We ran PBEsol+D3 on Na2SbO3F (I4mm) and found that its conventional cell volume is 188.7 Å³ and its number of atoms in the cell is 14.
We ran GGA-PBEsol on TlInBi2 (P4/mmm) and found that its conventional cell volume is 116.9 Å³ and its number of atoms in the cell is 4.
When Mn3Ga (I4/mmm) is calculated with r²SCAN, the conventional cell volume is 115.8 Å³ and the number of formula units Z is 2.
We ran r²SCAN on Sr3MnFeO7 (Cmmm) and found that its conventional cell volume (48 atoms) is 586.5 Å³.
We ran r²SCAN on MgSc3GeN5 (Pm) and found that its conventional cell volume (80 atoms) is 916.8 Å³.
When CN (Pnnm) is calculated with PET-OMAD-S (machine-learned potential), the conventional cell volume (8 atoms) is 49.31 Å³.
When CaAl2Si2-type BaCd2As2 is calculated with GGA-PBEsol, the conventional cell volume (Z = 1) is 134.0 Å³.
We ran r²SCAN+rVV10 on La3AgSiTe7 (P63) and found that its conventional cell volume (24 atoms) is 757.2 Å³.